Computed values

According to r2SCAN+rVV10, C16H19NO3S [P1, no. 1] has a CBM effective mass of 12.00 mₑ.
According to r2SCAN meta-GGA, Li2GeSeS2 [Cmc21, no. 36] has a CBM effective mass of 0.80 mₑ.
According to r2SCAN meta-GGA, RbRhF6 [R-3, no. 148] has a CBM effective mass of 38.00 mₑ.
According to r2SCAN meta-GGA, Fr2ThF6 [P-62m] has a CBM effective mass of 0.70 mₑ.
According to r2SCAN, without spin-orbit coupling, over all directions, Ba2Ge3SiO10 [P21] has a CBM effective mass of 0.50 mₑ.
According to r2SCAN meta-GGA, alpha-CaF2 (-0.5% uniaxial strain along [111]) has a CBM effective mass of 0.56 mₑ.
At the r2SCAN+rVV10 level, K2BeSnS4 [I-4, no. 82] shows a CBM effective mass of 0.63 mₑ.
At the r2SCAN+U level, Mn3V2O8 [Cmce, no. 64] shows a CBM effective mass of 8.10 mₑ.
According to HSE06 hybrid DFT, Ba2YO3F [P4/nmm, no. 129] has a CBM effective mass of 0.69 mₑ.
At the r2SCAN+rVV10 level, C12H8BrCuN2 [P-1, no. 2] shows a CBM effective mass of 8.10 mₑ.
According to r2SCAN+rVV10, C11H9N3O4 [P21/m, no. 11] has a CBM effective mass of 5.80 mₑ.
At the r2SCAN+rVV10 level, AgCuIn2Te4 [I-4, no. 82] shows a CBM effective mass of 0.07 mₑ.
According to r2SCAN meta-GGA, LiPSeS2 [C2/m, no. 12] has a CBM effective mass of 1.30 mₑ.
At the r2SCAN+rVV10 level, Ba3InP3 [Pnma, no. 62] shows a CBM effective mass of 0.41 mₑ.
At the TM level, Sr3Ca3As4P2 [P-62m, no. 189] (remark: doubtful: the gap is so narrow that the bands may be inverted) shows a CBM effective mass of 0.22 mₑ.
According to r2SCAN meta-GGA, ordered Cd0.25Zn0.75S0.5Se0.5 [R3m, no. 160] has a CBM effective mass of 0.15 mₑ.
At the MS-B86bl level, Sc3GaAl4N8 [Cm] (-2% biaxial strain in the (010) plane) shows a CBM effective mass of 0.33 mₑ.
According to r2SCAN+D3(BJ), MnBr2 [C2/m, no. 12] (remark: doubtful) has a CBM effective mass of 1.70 mₑ.
According to r2SCAN meta-GGA, stannite Cu2CdGeSe4 [I-42m, no. 121] has a CBM effective mass of 0.05 mₑ.
According to rVV10, n-butane (C4H10) (remark: doubtful) has a CBM effective mass of 1.87 mₑ.
According to r2SCAN+rVV10, CsAgCdCl4 [P21/m, no. 11] has a CBM effective mass of 0.47 mₑ.
According to r2SCAN meta-GGA, Na3LiRuO5 [P-1, no. 2] has a CBM effective mass of 10.00 mₑ.
According to r2SCAN meta-GGA, GdSb3O9 [P21/m, no. 11] has a CBM effective mass of 0.42 mₑ.
At the r2SCAN+rVV10 level, C12H10Cl2N2O4Pd [P-1, no. 2] shows a CBM effective mass of 2.90 mₑ.
At the r2SCAN+rVV10 level, TlHgNpBr6 [P312, no. 149] shows a CBM effective mass of 1.10 mₑ.
According to r2SCAN meta-GGA, Ca2InSbO6 [C2/m, no. 12] has a CBM effective mass of 0.39 mₑ.
According to r2SCAN meta-GGA, ordered Rb0.25K0.75F [Cmmm, no. 65] has a CBM effective mass of 0.53 mₑ.
At the r2SCAN+rVV10 level, Cs4P3 [Cmcm] shows a CBM effective mass of 5.90 mₑ.
According to r2SCAN+rVV10, C10H12O3 [P-1, no. 2] has a CBM effective mass of 4.40 mₑ.
At the r2SCAN+rVV10 level, C14H18Cl2N2O2 [P-1, no. 2] shows a CBM effective mass of 2.90 mₑ.
At the mBJ level, LiAgAl2S4 [I-4, no. 82] shows a CBM effective mass of 0.34 mₑ.
At the DFT (PBEsol) level, ordered Ba0.5Sr0.5AgO4 [P1, no. 1] (remark: doubtful) shows a CBM effective mass of 1.38 mₑ.